DFT results

Crystal, Space group, Case, Method, Remark, Result
LiNa₂BiBr₆, R3, -, r2SCAN meta-GGA, -, density 3.932 g/cm³; mean distance to the nearest neighbour 2.835 Å; lattice constant a 7.150 Å; lattice constant c 21.21 Å; mean distance from the Li site to its 6 nearest neighbours 2.815 Å
non-crystalline Hf₁₈.₁₈Si₁₈.₁₈N₁₈.₁₈O₄₅.₄₅, -, "Pb-on-Hf substitution, mean value for the sites sampled", HSE06 hybrid DFT, this method missed its lab check in oxides; a learned potential made the glass, vertical level above valence band (charge 0 to -1) 3.16 eV; vertical level below conduction band (charge 0 to -1) 1.23 eV; vertical level above valence band (charge -1 to 0) 0.50 eV; vertical level below conduction band (charge -1 to 0) 3.92 eV; vertical level above valence band (charge -1 to -2) 2.76 eV; vertical level below conduction band (charge -1 to -2) 1.62 eV